With r2SCAN, we obtain for CaIr₂P₂ (calcium iridium phosphide) in P3₂21, No. 154 (for T = 300 K) a lattice thermal conductivity κL of 4.9 W/(m K), a phonon thermal conductivity of the isotopically pure crystal of 4.9 W/(m K), a lattice thermal conductivity of a polycrystal with 100 nm grains of 3.0 W/(m K), a lattice component of thermal diffusivity of 2.4 mm²/s, a heat capacity at constant volume (Cv) of 2.05 MJ/(m³ K) and a heat-capacity-weighted anharmonic linewidth (% of frequency) of 1.0.
With r2SCAN, we obtain for Al₅C₃N in P6₃/mmc, No. 194 (for T = 300 K) a phononic part of the thermal conductivity for heat flow along the crystallographic a axis of 17 W/(m K), a LTC along the b-axis of 17 W/(m K) and a c-axis lattice thermal conductivity of 15 W/(m K).